DFT results

formula & space group & theory & net moment per formula unit [μB] \\
\hline
triclinic PdPtI$_4$ & P$\bar{1}$ & optB86b-vdW & 0.00 \\